DFT results

Formula	Symmetry	Theory	Result
Ca4Mg3Cu	P4/mmm	r2SCAN	resistivity times mean free path along worst axis 14.2 ×10⁻¹⁶ Ω m²
CaCoGa2	R-3m	r2SCAN	resistivity times mean free path along worst axis 133 ×10⁻¹⁶ Ω m²
TiNb2Pd	P4mm	r2SCAN	resistivity times mean free path along worst axis 17.0 ×10⁻¹⁶ Ω m²
Ni₃PdZn₄	R-3m	r2SCAN	resistivity times mean free path along worst axis 9.17 ×10⁻¹⁶ Ω m²; spin polarisation of current 26 %